First-principles data

When Fr2MgZn3F12 (R-3m) is calculated with r²SCAN, the net magnetization is 0.084 T and the spin polarization at the Fermi level is -100 %.

When Sr2PdMoO6 (C2/m) is calculated with r²SCAN, the volume is 14 Å³ per atom.

When Sr7Ga16CrTe16Se16 (P2) is calculated with HSEsol, the computed E_gap is 1.9 eV.

We ran r²SCAN on orthorhombic LaMg₅Zn₂ (Immm) and found that its imaginary part of the interband dielectric function at 0.5 eV is 66, its imaginary part of the interband dielectric function at 0.75 eV is 39, its imaginary part of the interband dielectric function at 1 eV is 30, its imaginary part of the interband dielectric function at 1.25 eV is 35, its imaginary part of the interband dielectric function at 1.5 eV is 33 and its imaginary part of the interband dielectric function at 2 eV is 20.

We ran r²SCAN with HSE06 band edges on Li on the Mg site (Li_Mg) in monoclinic MgTeO₄ (P2/c) (in equilibrium with the host's decomposition products) (remark: further charges may be stable) and found that its midgap formation energy is 1.59 eV.

When tetragonal Sc₃Cu₂Al (P4/mmm) is calculated with DFT-LDA, the density of states within about 0.2 eV of the Fermi energy is 0.654 states/eV per atom.

We ran r²SCAN + spin-orbit coupling on hole-type charge carriers in orthorhombic NaY(BH₄)₄ (sodium yttrium borohydride) (Cmcm) and found that its maximum power factor divided by relaxation time at 300 K is 13 ×10¹⁰ W/(m K² s), its maximum power factor divided by relaxation time at 600 K is 14 ×10¹⁰ W/(m K² s) and its maximum power factor divided by relaxation time at 900 K is 13 ×10¹⁰ W/(m K² s).

When Ge4P5N3 (R3) is calculated with DFT-LDA, the density of states within about 0.4 eV of the Fermi energy is 0.222 states/eV per atom.

When hexagonal PrZnGa (P6₃/mmc) is calculated with r²SCAN, the reflectance (λ = 450 nm) is 36 %, the reflectance (λ = 550 nm) is 42 %, the reflectance (λ = 633 nm) is 46 % and the reflectance (λ = 650 nm) is 47 %.

When the (101̄0) surface plane of hexagonal LuCuAl (P6̄2m) (film 6.0 angstroms in thickness) is calculated with HSE, the vacuum work function is 3.4 eV.

When cobalt(II) orthoborate kotoite (at 600 kelvin) is calculated with r²SCAN+U, the lattice thermal conductivity (κl) along [100] is 3.7 W/m-K, the lattice thermal conductivity κl in the b direction is 3.4 W/m-K and the κph ∥ c is 3.4 W/m-K.

When rhombohedral TlPF₆ (thallous hexafluorophosphate) (R3̄) is calculated with r²SCAN, the number of 2p electrons per fluorine atom in filled states is 5.5 and the VBM-referenced center of mass of the occupied F 2p partial DOS is -3.05 eV.